{"compound": "tetragonal ZrPbO4", "space_group": "I-4m2, No. 119", "method": "LDA", "conventional cell volume [Å³]": 178.5, "number of atoms in the cell": 12, "volume per atom [Å³]": 14.87}
{"compound": "monoclinic InSe", "method": "PET-OMat-S+D3(BJ) (machine-learned potential)", "conventional cell volume (Z = 4) [Å³]": 201.9, "volume per atom [Å³]": 25.24}
{"compound": "LiBiI4", "space_group": "Imma", "method": "PBE", "conventional cell volume (Z = 4) [Å³]": 981.8}
{"compound": "2H-AgFeO2", "space_group": "P63/mmc", "method": "r2SCAN", "conventional cell volume (8 atoms) [Å³]": 98.96}